Calculated properties

The (001) surface of CaNi4Si2 [P42/mnm] (3.6 Å film) was studied in SCAN+rVV10, where its WF equals 3.76 eV.

Within DFT (r2SCAN), TiNb4Mo3 [Pmmm, No. 47] is found to have a volume of 16.8 A^3/atom.

Within r²SCAN with HSE06 band edges, a Sr-on-Sn antisite in Sr6SnO8 [Fm-3m, No. 225] (in the growth regime where the defect forms most readily) is found to have an energy of formation for net charge -1 with the electron chemical potential at the VBM of 4.00 eV and an energy of formation for net charge -2 with the electron chemical potential at the VBM of 5.70 eV.

Within r²SCAN+rVV10, C6H10S [C2/c, No. 15] is found to have an average volume of carbon atoms by Bader partitioning of 11.1 Å3, an average volume of hydrogen atoms by Bader partitioning of 6.9 Å3 and an average volume of sulfur atoms by Bader partitioning of 25.4 Å3.

a (10-10)-oriented Hf2CN surface [P63/mmc, No. 194] was studied in DFT (r2SCAN), where its specific surface energy equals 2.13 J/m^2.

γ-MnO(OH) [P21/c] (at 300 K) was studied in r²SCAN+U, where its phonon thermal conductivity equals 19 W/m·K, its lattice thermal conductivity κl in the absence of isotopic disorder equals 19 W/m·K, its lattice thermal conductivity at a grain size of 100 nm equals 12 W/m·K, its phonon thermal diffusivity equals 6.6 mm²/s, its isochoric heat capacity per unit volume equals 2.89 MJ/(m³ K) and its Cv-weighted anharmonic phonon linewidth as % of frequency equals 1.2.

Within r²SCAN+U, Mg2NiIrO6 [R3, No. 146] is found to have a volume of 10.2 A^3/atom.

Within r²SCAN+U, BaFe(BO3)2 [P-1] is found to have an electron effective mass m* of 6.40 m_e.